Q: What does r²SCAN with HSE06 band edges give for a Cd-on-Ag antisite (CdAg) in AgCd$_2$GaS$_4$ (silver cadmium gallium sulfide) (I$\bar{4}$2m)?
A: The trap level E$_t$ − E$_v$ (1+/0) is 2.07 eV and the trap depth E$_c$ − E$_t$ (1+/0) is 0.03 eV.

Task: estimate the r²SCAN with HSE06 band edges result for a H interstitial (H$_\text{i}$) in LaSiBO$_5$ (P3$_1$).
Answer: trap level E$_t$ − E$_v$ (1+/1-) 4.06 eV and trap depth E$_c$ − E$_t$ (1+/1-) 3.12 eV